Within DFT (PBEsol), neutral V(Nb) (site 6 of 6) in Nb8As3P5 [Amm2, No. 38] (supercell of 32 atoms) is found to have a theoretical energy of the lowest unoccupied state relative to the highest occupied state of 0.000 eV.
Within DFT-LDA, neutral V(Al) (site 5 of 5) in In2Al5P3Sb4 [Cm, No. 8] (supercell of 42 atoms) is found to have a theoretical energy of the lowest unoccupied state relative to the highest occupied state of 0.000 eV.
Within hybrid DFT (HSE06), neutral P(Co) in lithium cobalt phosphate [C2/c, No. 15] (supercell of 42 atoms) is found to have a theoretical energy of the lowest unoccupied state relative to the highest occupied state of 0.480 eV, a net spin magnetisation per cell of 14 μ_B and a maximum local spin moment of 2.699 μ_B.
TaAs [I41md] was studied in vdW-DF2, where its theoretical energy of the lowest unoccupied state relative to the highest occupied state equals 0.000 eV.
As(O) (site 6 of 8) in LaTiNO2 [P1, No. 1] (with 12.5% arsenic) was studied in HLE17, where its theoretical energy of the lowest unoccupied state relative to the highest occupied state equals 0.000 eV.
Within hybrid DFT (HSE06), a neutral Zn vacancy in Cd2HgZnSe4 [P-4m2] (32-atom cell) is found to have a theoretical energy of the lowest unoccupied state relative to the highest occupied state of 0.000 eV.
Within DFT (PBEsol), Si substituting for O in cubic antiperovskite Ca3GeO [Pm-3m] (1 in 8) (remark: doubtful: the moment doesn't fit the electron count, so bands are partly filled on this k-mesh) is found to have a theoretical energy of the lowest unoccupied state relative to the highest occupied state of 0.000 eV.
Within r2SCAN+rVV10, Sn substituting for Te in stannite Cu2HgSiTe4 [I-42m] (1 in 16) is found to have a theoretical energy of the lowest unoccupied state relative to the highest occupied state of 0.000 eV.